Calculated properties

Calculations on Tb$_{4}$C$_{2}$N [R$\bar{3}$m] (element: C) with r²SCAN+rVV10, harmonic, at constant volume yield a harmonic heat capacity at 298 K by r2SCAN of 150.5 J/(mol K).
Calculations on TaGeSb [P4/nmm] with DFT (r2SCAN) yield an energy above hull of 16 meV/atom, a cohesive energy of 5.00 eV/atom, a states at Fermi level of 0.29 per eV per atom, an unenhanced Sommerfeld coefficient of 2.01 mJ/(mol K²), a density of 10.9 g/cm³ and a formation energy with spin-orbit coupling of -0.204 eV/atom.
Calculations on Zr$_{4}$NS [I4$_{1}$md] with DFT (r2SCAN) yield an energy above hull of 91 meV/atom, a cohesive energy of 6.31 eV/atom, a states at Fermi level of 0.53 per eV per atom, an unenhanced Sommerfeld coefficient of 7.50 mJ/(mol K²) and a density of 6.12 g/cm³.
With DFT (r2SCAN), we obtain for Sn$_{4}$Pt$_{2}$Ru [R$\bar{3}$m] an energy above hull of 86 meV/atom, a cohesive energy of 4.72 eV/atom, a states at Fermi level of 0.42 per eV per atom, an unenhanced Sommerfeld coefficient of 7.00 mJ/(mol K²), a density of 10.96 g/cm³ and a formation energy with spin-orbit coupling of -0.311 eV/atom.